Calculated properties

| Crystal | Symmetry | Functional | Intrinsic thermopower at 600 K with a scattering rate proportional to the density of states [uV/K] | Intrinsic thermopower at 900 K with a scattering rate proportional to the density of states [uV/K] |
|---|---|---|---|---|
| tetragonal CdCuAgSiTe$_{4}$ | I$\bar{4}$, no. 82 | HSE06 with spin–orbit coupling | -766 | -493 |